compound & space group & system & method & maximum phonon energy [meV] \\
\hline
orthorhombic LaTe$_{2}$ & Pma2 & - & PBEsol with spin–orbit coupling & 19 \\
rhombohedral Bi$_{2}$SbTe & R-3m & - & PBEsol with spin–orbit coupling & 14 \\
A15 Nb$_{3}$Si & - & - & DFT-r2SCAN & 35 \\
La4Rh7Bi6 & Im-3m & - & DFT-r2SCAN & 21 \\
CaRhSn2 & Cmcm & - & PBEsol with spin–orbit coupling & 26 \\
tetragonal Nb$_{4}$SrO$_{6}$ & P4/mmm & - & DFT-r2SCAN & 93 \\
hexagonal Ti$_{5}$Ge$_{3}$C & P6$_{3}$/mcm & - & DFT-r2SCAN & 87 \\
CsCl-type TlLa & - & - & DFT-r2SCAN & 16 \\
hexagonal GaTe & P6$_{3}$/mmc & hole transport & PBEsol on HSE06 bands with spin–orbit coupling & 35 \\
trigonal Sn$_{2}$Sc$_{4}$CN & P-3m1 & - & PBEsol with spin–orbit coupling & 74 \\
SrGaSi & P-6m2 & - & DFT-r2SCAN & 46 \\
B32 GaLi & - & - & DFT-r2SCAN & 51 \\
tetragonal Ti$_{2}$CN & P4/mmm & - & DFT-r2SCAN & 91 \\
tetragonal AgMgBaGe$_{2}$ & I-4m2 & - & DFT-r2SCAN & 31 \\
tetragonal BiLa$_{5}$Te$_{4}$ & I4/mmm & - & DFT-r2SCAN & 18 \\
orthorhombic OsDyB$_{2}$ & Pnma & - & DFT-r2SCAN & 94 \\